DFT results

According to r²SCAN+U, CuCoGaO4 [Imma, #74] has a bulk over shear modulus of 2.53, a longitudinal sound speed of 7.00 km/s, a transverse sound speed of 3.56 km/s, a mean sound speed of 3.99 km/s, a Debye temperature of 547 K and a minimum lattice thermal conductivity of 1.7 W/(m K).
At the r2SCAN level, ZrTaFe2 [P4/mmm, #123] (remark: metallic, and in good metals electrons carry most of the heat) shows a bulk over shear modulus of 2.71, a longitudinal sound speed of 4.93 km/s, a transverse sound speed of 2.45 km/s, a mean sound speed of 2.75 km/s, a Debye temperature of 330 K and a minimum lattice thermal conductivity of 0.89 W/(m K).
According to r2SCAN, AgMgO2 [Cmmm, #65] has a bulk over shear modulus of 2.65, a longitudinal sound speed of 5.96 km/s, a transverse sound speed of 2.99 km/s, a mean sound speed of 3.35 km/s, a Debye temperature of 438 K and a minimum lattice thermal conductivity of 1.3 W/(m K).
At the r2SCAN level, MnPd5S [P4/mmm, #123] (remark: metallic, and in good metals electrons carry most of the heat) shows a bulk over shear modulus of 3.14, a longitudinal sound speed of 4.80 km/s, a transverse sound speed of 2.27 km/s, a mean sound speed of 2.55 km/s, a Debye temperature of 307 K and a minimum lattice thermal conductivity of 0.85 W/(m K).
At the r2SCAN level, RbY2CuS4 [Cmcm, #63] shows a bulk over shear modulus of 1.68, a longitudinal sound speed of 5.09 km/s, a transverse sound speed of 2.93 km/s, a mean sound speed of 3.25 km/s, a Debye temperature of 339 K and a minimum lattice thermal conductivity of 0.74 W/(m K).
At the r2SCAN level, NbNi4P16 [C2/c, #15] (remark: metallic, and in good metals electrons carry most of the heat) shows a bulk over shear modulus of 1.49, a longitudinal sound speed of 7.52 km/s, a transverse sound speed of 4.47 km/s, a mean sound speed of 4.95 km/s, a Debye temperature of 601 K and a minimum lattice thermal conductivity of 1.5 W/(m K).
According to r2SCAN, SrVN2 [P2_1/c, #14] has a bulk over shear modulus of 2.60, a longitudinal sound speed of 5.62 km/s, a transverse sound speed of 2.84 km/s, a mean sound speed of 3.18 km/s, a Debye temperature of 384 K and a minimum lattice thermal conductivity of 1.0 W/(m K).
According to r2SCAN, PtSi64 [R-3m] has a bulk over shear modulus of 1.46, a longitudinal sound speed of 8.56 km/s, a transverse sound speed of 5.13 km/s, a mean sound speed of 5.67 km/s, a Debye temperature of 621 K and a minimum lattice thermal conductivity of 1.4 W/(m K).
At the r2SCAN level, Mn2TaGa [P4/mmm, #123] (remark: metallic, and in good metals electrons carry most of the heat) shows a bulk over shear modulus of 1.92, a longitudinal sound speed of 4.69 km/s, a transverse sound speed of 2.60 km/s, a mean sound speed of 2.90 km/s, a Debye temperature of 355 K and a minimum lattice thermal conductivity of 0.93 W/(m K).
According to r2SCAN, Pd8Cu2Te [C2/m, #12] (remark: metallic, and in good metals electrons carry most of the heat) has a bulk over shear modulus of 4.11, a longitudinal sound speed of 4.41 km/s, a transverse sound speed of 1.89 km/s, a mean sound speed of 2.14 km/s, a Debye temperature of 258 K and a minimum lattice thermal conductivity of 0.75 W/(m K).
According to r2SCAN, Ba6Sr3Pd [R-3m, #166] (remark: metallic, and in good metals electrons carry most of the heat) has a bulk over shear modulus of 1.84, a longitudinal sound speed of 2.29 km/s, a transverse sound speed of 1.29 km/s, a mean sound speed of 1.43 km/s, a Debye temperature of 110 K and a minimum lattice thermal conductivity of 0.18 W/(m K).
According to r2SCAN, Hf3Pd2CuAl3 [P-62m, #189] (remark: metallic, and in good metals electrons carry most of the heat) has a bulk over shear modulus of 2.80, a longitudinal sound speed of 4.75 km/s, a transverse sound speed of 2.34 km/s, a mean sound speed of 2.62 km/s, a Debye temperature of 304 K and a minimum lattice thermal conductivity of 0.80 W/(m K).